compound & space group & functional & result \\
\hline
Cd3Cr2O6 & C2/m & r2SCAN+U & unit cell volume 263.8 Å³; number of atoms in the cell 22 \\
ZrNb₂N & #129 & DFT-HSE06 & unit cell volume 121.9 Å³; number of atoms in the cell 8 \\
BaCaMgTe3 & Cmcm & DFT-r2SCAN & unit cell volume (Z = 4) 839.5 Å³; volume per atom 34.98 Å³ \\
Sc₆GeTe₃S₂ & #5 & DFT-r2SCAN & unit cell volume (Z = 2) 531.5 Å³; volume per atom 22.15 Å³ \\
GaAlSb₂ & #160 & DFT-PBEsol & unit cell volume (hexagonal axes, 24 atoms) 692.6 Å³; volume per atom 28.86 Å³ \\
GaAl₂As₃ & #8 & DFT-r2SCAN & unit cell volume (12 atoms) 274.0 Å³ \\
magnesium fluoride & #64 & DFT-r2SCAN & unit cell volume (Z = 4) 145.6 Å³ \\
FeCo₇ & #47 & DFT-r2SCAN & unit cell volume 87.60 Å³; number of atoms in the cell 8 \\